DFT results

According to r²SCAN, FeSbY4 [C2/c, #15] has a total magnetic moment per atom of 0.00 Bohr magnetons per atom.

According to r²SCAN, the (11-26) surface of YZr2B6 [P6/mmm] has an electron work function of 3.47 eV.